DFT results

D022 TiAl3 (I4/mmm) by PET-OMat-S (machine-learned potential) => conventional cell volume 126.7 Å³, number of atoms in the cell 8, volume per atom 15.84 Å³
La2PdZnAs2O2 (#115) by WC => conventional cell volume (Z = 1) 145.7 Å³, volume per atom 18.21 Å³
C20H10I8O4 (P-1) by DFT-LDA => conventional cell volume 640.3 Å³, number of atoms in the cell 42
SrCaSnO4 (#26) by HSE06 hybrid DFT => conventional cell volume 194.4 Å³, number of formula units Z 2
Ruddlesden-Popper Ba2ZrO4 (#139) by rigid-ion Morse (force field) => conventional cell volume (Z = 2) 238.5 Å³, volume per atom 17.04 Å³
SnSi2 (#225) by PET-OMAD-S (machine-learned potential) => conventional cell volume (12 atoms) 269.2 Å³, volume per atom 22.44 Å³
Au4In3Pb3 (#156) by r2SCAN meta-GGA => conventional cell volume 251.8 Å³, number of atoms in the cell 10, volume per atom 25.18 Å³
tantalum disilicide (TaSi2) (#139) by r2SCAN meta-GGA => conventional cell volume (Z = 2) 87.04 Å³
Cd3ZnTeS3 (Pmm2) by r2SCAN meta-GGA => conventional cell volume 208.5 Å³, number of atoms in the cell 8
RbCuO (#139) by rev-vdW-DF2 => conventional cell volume 523.9 Å³, number of atoms in the cell 24
YFe2Ge2 (#139) by DFT (PBEsol) => conventional cell volume 154.8 Å³, number of formula units Z 2
Sr2HfTiO6 (#12) by vdW-DF-C09 => conventional cell volume 254.0 Å³, number of formula units Z 2, volume per atom 12.70 Å³